With SevenNet-l3i5 (machine-learned potential), we obtain for Cd3CSe [Pmmm] a unit cell volume of 112.2 Å³ and a number of atoms in the cell of 5.
Calculations on triclinic In2TeS5 [P-1] with r²SCAN+rVV10 yield a unit cell volume of 777.0 Å³ and a number of formula units Z of 4.
Calculations on Au2GeSe3 [Cm] with vdW-DF3-opt2 yield a unit cell volume (24 atoms) of 591.8 Å³.
With MACE-MPA-0 (machine-learned potential), we obtain for monoclinic SnSi3Ge4 [Cc] a unit cell volume (32 atoms) of 749.2 Å³.
Calculations on triclinic C4H5BrClN3 [P-1] with HSE06+D3 yield a unit cell volume (Z = 2) of 343.0 Å³.
With HSE12s, we obtain for CuCoP [F-43m] a unit cell volume of 144.1 Å³ and a number of atoms in the cell of 12.
With HSEsol, we obtain for orthorhombic MoW3 [Immm] a unit cell volume of 123.6 Å³ and a number of atoms in the cell of 8.
Calculations on monoclinic Mo3S2Se3Te [Cm] with rVV10 yield a unit cell volume (18 atoms) of 381.8 Å³ and a volume per atom of 21.21 Å³.
Calculations on orthorhombic InAl2PAs2 [Imm2] with PBE+D3(BJ) yield a unit cell volume of 282.9 Å³ and a number of atoms in the cell of 12.
Calculations on rhombohedral In2SeS [R3m] with r²SCAN+D3(BJ) yield a unit cell volume (hexagonal axes) of 335.0 Å³, a number of atoms in the cell of 12 and a volume per atom of 27.92 Å³.
Calculations on Zr2N [P-31m] with DFT (PBEsol) yield a unit cell volume of 140.0 Å³ and a number of atoms in the cell of 9.
Calculations on tetragonal BaNb2O5 [I-4m2] with r2SCAN meta-GGA yield a unit cell volume (Z = 4) of 413.1 Å³ and a volume per atom of 12.91 Å³.
With HSE06 hybrid DFT, we obtain for orthorhombic AuSi [Pnma] a unit cell volume of 149.3 Å³ and a number of atoms in the cell of 8.
Calculations on orthorhombic Zr4Ge3Si5 [Amm2] with r2SCAN meta-GGA yield a unit cell volume of 415.9 Å³ and a number of atoms in the cell of 24.
With DFT-LDA, we obtain for Sn [Pm-3m] a unit cell volume of 27.54 Å³, a number of atoms in the cell of 1 and a volume per atom of 27.54 Å³.
Calculations on trigonal HfHg2B [P-3m1] with r2SCAN meta-GGA yield a unit cell volume of 140.0 Å³, a number of formula units Z of 2 and a volume per atom of 17.50 Å³.
Calculations on tetragonal LaYIn2O6 [P4/mmm] with MACE-MPA-0 (machine-learned potential) yield a unit cell volume (10 atoms) of 143.5 Å³.
Calculations on rhombohedral LiBiF6 (lithium hexafluorobismuthate) [R-3] with r2SCAN meta-GGA yield a unit cell volume (hexagonal axes, Z = 3) of 312.8 Å³ and a volume per atom of 13.03 Å³.
With r2SCAN meta-GGA, we obtain for triclinic Sr3AlWN5 [P1] a unit cell volume (20 atoms) of 326.0 Å³.
With optB88-vdW, we obtain for rhombohedral Nb2Mo3 [R-3m] a unit cell volume (hexagonal axes) of 250.2 Å³, a number of formula units Z of 3 and a volume per atom of 16.68 Å³.
Calculations on PbZnSSe [Pmm2] with MACE-MPA-0 (machine-learned potential) yield a unit cell volume (4 atoms) of 115.4 Å³ and a volume per atom of 28.85 Å³.
Calculations on tetragonal Mg2ZrAg [I4/mmm] with EAM (force field) yield a unit cell volume of 325.5 Å³, a number of atoms in the cell of 16 and a volume per atom of 20.35 Å³.
With DFT (PBEsol), we obtain for tetragonal Zn2Cd2O3S [P4/mmm] a unit cell volume (Z = 1) of 106.1 Å³ and a volume per atom of 13.27 Å³.
With r²SCAN+rVV10, we obtain for hexagonal Ba4Al4Ge3Si [P-6m2] a unit cell volume (12 atoms) of 335.8 Å³.
Calculations on CrOsO4 [I41md] with r²SCAN+U yield a unit cell volume of 250.1 Å³ and a number of atoms in the cell of 24.
With r2SCAN meta-GGA, we obtain for CaF2 [Fm-3m] a unit cell volume (12 atoms) of 160.1 Å³ and a volume per atom of 13.34 Å³.
Calculations on monoclinic AgZnAlTe3 [Cm] with PBEsol+U yield a unit cell volume of 350.2 Å³, a number of formula units Z of 2 and a volume per atom of 29.18 Å³.
Calculations on tetragonal Zn5S2Se2Te [I-4m2] with Stillinger-Weber (force field) yield a unit cell volume of 457.3 Å³ and a number of formula units Z of 2.
With PET-OMAD-S (machine-learned potential), we obtain for tetragonal Nb2In5 [P4/mbm] a unit cell volume (14 atoms) of 295.7 Å³ and a volume per atom of 21.12 Å³.
Calculations on hexagonal GaCl2F [P6_3/m] with optB86b-vdW yield a unit cell volume (24 atoms) of 643.7 Å³.
Calculations on monoclinic Mg2Ag4ZnGa2 [C2/m] with r2SCAN meta-GGA yield a unit cell volume of 309.8 Å³ and a number of atoms in the cell of 18.
With rev-vdW-DF2, we obtain for Cs4Ba3Bi(CO3)4SeF3 [Pm] a unit cell volume (28 atoms) of 562.2 Å³ and a volume per atom of 20.08 Å³.